Computed values

Within PET-MAD-S 1.6 (machine-learned potential), Sc6VTe2 (No. 189) is found to have a volume of the conventional unit cell (Z = 1) of 203.6 Å³ and a volume per atom of 22.62 Å³.

Within PET-MAD-S 1.6 (machine-learned potential), FrRb2TaO4 (No. 121) is found to have a volume of the conventional unit cell of 383.4 Å³ and a number of atoms in the cell of 16.